Simulation summary

C1 S32 Si15 (I-4); B3LYP; unit cell volume: 2252 Å³; number of formula units Z: 2
Ge1 O1 Se2 Sr1 (P2₁2₁2₁); MACE-MPA-0 (machine-learned potential); unit cell volume: 502.7 Å³; number of atoms in the cell: 20; volume per atom: 25.13 Å³
Sb3AsSe6 (P21/m); r2SCAN+D3(BJ); unit cell volume (20 atoms): 557.2 Å³
Ta₂O₅ (tantalum pentoxide) (I-4m2); r2SCAN; unit cell volume (28 atoms): 388.9 Å³